First-principles data

Calculations on Pt (Fm-3m) with DFT-PBEsol yield a conventional cell volume (4 atoms) of 60.09 Å³ and a volume per atom of 15.02 Å³.
Calculations on Sc6RuPtGa (No. 71) with DFT-r2SCAN yield a unit-cell volume of 748.1 Å³, a number of atoms in the cell of 36 and a volume per atom of 20.78 Å³.
Calculations on DyLaRu6BC3 (No. 187) with MACE-MPA-0 (machine-learned potential) yield a cell volume (Z = 1) of 157.0 Å³.
Calculations on AgCu2GeS4 (I-42m) with DFT-r2SCAN yield a unit cell volume (16 atoms) of 308.8 Å³.
Calculations on Sc3InGa2N6 (No. 5) with DFT-r2SCAN yield a volume of the unit cell (Z = 2) of 264.7 Å³ and a volume per atom of 11.03 Å³.
With r2SCAN+D4, we obtain for Ge8Se7S (No. 2) a unit-cell volume of 756.5 Å³ and a number of formula units Z of 2.
Calculations on ordered CuIn0.5Al0.5Se0.5S1.5 (No. 1) with DFT-HSE06 yield a volume of the conventional unit cell of 166.8 Å³ and a number of atoms in the cell of 8.
With WC, we obtain for Mg6HgO7 (No. 166) a cell volume (hexagonal axes) of 427.0 Å³, a number of formula units Z of 3 and a volume per atom of 10.17 Å³.
With MS-B86bl, we obtain for CdGeP2 chalcopyrite a volume of the conventional unit cell (Z = 4) of 364.0 Å³.
With PET-OMat-S (machine-learned potential), we obtain for ordered Sc3Mg0.5Zn0.5O (No. 225) a unit cell volume (40 atoms) of 699.2 Å³ and a volume per atom of 17.48 Å³.
Calculations on TiMoInC (No. 187) with DFT-PBEsol yield a cell volume of 114.7 Å³ and a number of atoms in the cell of 8.
Calculations on ScIrRhSi2 (No. 119) with AM05 yield a volume of the unit cell (10 atoms) of 152.8 Å³ and a volume per atom of 15.28 Å³.